DFT results

Calculations on BaAg2SiTe2S2 (space group C2, #5) with r2SCAN+rVV10 yield a heat of formation of -0.8 eV per atom. Calculations on Rb2SnSb (space group Pbcm, #57) with r2SCAN+rVV10 yield a calculated E_gap with SO coupling of 0.00 eV. With r2SCAN+rVV10, we obtain for XeBr2 (xenon dibromide) (space group Pmma, #51) (spin-unpolarized) a heat of formation of -0.1 eV per atom. Calculations on YSc2In9 (space group P4/mmm, #123) with DFT-r2SCAN yield an atomic volume of 23 Å³/atom. With DFT-r2SCAN, we obtain for Al3O3(PO4) (space group R3m) a Frohlich constant for electrons of 1.74, an e⁻ polaron binding energy of 174 meV, a polaron effective mass m*_p (electron) of 0.61 m_0, a Fröhlich α (holes) of 4.65, an E_bind of the hole polaron of 485 meV and a m_pol (holes) of 11 m_0. With DFT-r2SCAN, we obtain for Ni2Au (space group P-3) an atomic volume of 13 Å³/atom. With DFT-r2SCAN, we obtain for Ag3Au2Zn (space group Cmmm, #65) an Au–Zn nearest-neighbor distance of 2.76 angstrom and a nearest-neighbour spacing d(Ag–Ag) of 2.81 angstrom. Calculations on CaLa2Pd4Ga2 (space group C2/m, #12) with DFT-r2SCAN yield a bare intraband plasma frequency ħω_p of 3.52 eV, a smallest eigenvalue of the unscreened plasma frequency tensor of 2.63 eV, a lowest volume plasmon energy E_p of 11.11 eV, a plasmonic FOM (−Re ε/Im ε) at 633 nm of 0.41, a solar energy absorption of an opaque layer of 40 % and a daylight transmittance of a 10 nm film of 37 %. Calculations on a chemically disordered alloy of AgAl0.875Ga0.125Se2 (space group I-42d, #122) with DFT-HSE06 yield a calculated band-gap energy of 2.2 eV. Calculations on KLaGe (space group Pnma, #62) with DFT-r2SCAN yield a density ρ of 4.08 g cm⁻³, an energy above the convex hull of competing phases of 123 meV/atom and a cohesive energy per atom of 3.39 eV per atom. With DFT-r2SCAN, we obtain for PuRhPdAu (space group Pmmm, #47) an abs(m_spin) on Pu (SOC) of 4.20 Bohr magnetons and an abs(m_spin) on Rh (SOC) of 0.14 Bohr magnetons. Calculations on NaLi3Rh2O6 (space group C2/m) with DFT-r2SCAN yield an average atomic basin volume of sodium from Bader analysis of 6.8 Å3, an average atomic basin volume of lithium from Bader analysis of 3.1 Å3, an average atomic basin volume of rhodium from Bader analysis of 10.8 Å3 and an average atomic basin volume of oxygen from Bader analysis of 12.7 Å3. Calculations on Tl2Ca11Ge17O48 (space group P1, #1) with DFT-HSE06 yield a heat of formation of -2.1 eV per atom. With r2SCAN+rVV10, we obtain for PdSnSe4 (space group C2/m, #12) an electron effective mass of 0.52 m_0. With DFT-r2SCAN, we obtain for Zr2BS (space group R-3m, #166) a plasma frequency of 4.92 eV, a r.m.s. Fermi speed of 7.08 ×10⁵ m/s, a λ × ρ_0 of 14.4 ×10⁻¹⁶ Ω m², a smallest principal plasma frequency of 2.91 eV, a maximum plasma frequency of 5.67 eV and a ρ × λ (best axis) of 10.9 ×10⁻¹⁶ Ω m². With r2SCAN+rVV10, we obtain for Sn3Se4 (space group R-3m, #166) a Sn–Se nearest-neighbor distance of 2.75 angstrom. With r2SCAN+rVV10, we obtain for the cubic Cu (100)/orthorhombic YAlO3 (100) interface a minimum interfacial distance of 2.03 angstrom and an interface dipole barrier of 0.996 eV. With DFT-r2SCAN, we obtain for the (10-10) surface of BaCuP (space group P63/mmc) (ending in half a plane of Ba over CuP) a specific surface energy of 0.9 J/m2. Calculations on NiCu3(0 1 0) surface (space group Pmmm, #47) (terminated by 2 Cu over NiCu) with DFT-r2SCAN yield a vacuum work function of 4.6 eV. With DFT-r2SCAN, we obtain for V3S5 (space group P-1, #2) a log-log slope of magnetic moment versus volume of 0.35 and an incompressibility K of 64.0 GPa. Calculations on Zr10CoSb5 (space group I422, #97) with DFT-r2SCAN yield a plasma frequency of 2.17 eV, a r.m.s. Fermi speed of 2.78 ×10⁵ m/s, a λ × ρ_0 of 31.7 ×10⁻¹⁶ Ω m², a smallest principal plasma frequency of 1.54 eV, a maximum plasma frequency of 3.07 eV and a ρ × λ (best axis) of 17.5 ×10⁻¹⁶ Ω m². With DFT-r2SCAN, we obtain for YFeNi4 (space group Cmmm, #65) a rigidity modulus of 74.4 GPa, an E of 193 GPa, a ν of 0.29, a density ρ of 7.71 g cm⁻³, an incompressibility K of 155 GPa and an elastic anisotropy (universal index) of 0.15. Calculations on the 119Sn Mössbauer effect in Ba4SnS5 (space group I4, #79) with r2SCAN+rVV10 yield a Sn isomer shift δ (vs. CaSnO3 or SnO2) of 3.59 mm/s, a QS(Sn) of 1.74 mm/s, a V_zz(Sn) of -21.0 ×10²¹ V/m² and a Sn-site field-gradient asymmetry parameter of 0.00. With DFT-r2SCAN, we obtain for CsPb2F7 (space group Cmmm, #65) a F 2p orbital occupancy per atom of 5.6 and an occupied F 2p band centre relative to E_F of -3.88 eV. With DFT-r2SCAN, we obtain for Mg3Rh2Pt (space group P-3m1, #164) a bulk modulus B of 132 GPa. Calculations on Hg3ZnS4 (space group Amm2, #38) (Ima2 ordering) with DFT-PBEsol yield an energy relative to the P-43m ordering of 11.20 meV/atom. Calculations on InPbGaF6 (space group P312) (on the lattice of InCdGaF6) with HSE06+BSE yield a binding energy E_b of the lowest-energy direct exciton of 1.001 eV, an optical gap (lowest bright exciton) of 3.126 eV, a strong-absorption edge at α = 10 × 10⁴ cm⁻¹ of 2.974 eV, a reflectance at 589 nm of 11.88 % and a refractive index n (λ = 589 nm) of 2.052. With DFT-r2SCAN, we obtain for MgZn3Al12 (space group P4/mmm) a bulk modulus B of 85 GPa. With r2SCAN+rVV10, we obtain for KAu2PuBr8 (space group P-1, #2) a V_zz(K) of -1.43 ×10²¹ V/m², a K-site field-gradient asymmetry parameter of 0.64, a magnitude of C_Q(K) of 2.09 MHz and a highest zero-field quadrupole resonance frequency of the K nuclei of 1.11 MHz. Calculations on SrMn4O8 (space group C2/m) with r2SCAN+U yield a net magnetization of 1.1 Bohr magnetons per atom. Calculations on Ag5NO4Se (space group P4/nmm, #129) with MACE-MPA-0 (machine-learned potential) yield a heat of formation of -0.1 eV per atom. With r2SCAN with HSE06 band edges, we obtain for F(Se) in ThOSe (thorium oxyselenide) (space group P4/nmm, #129) (at the defect's most favorable μ limit) an E_form (E_F at midgap) of -0.60 eV.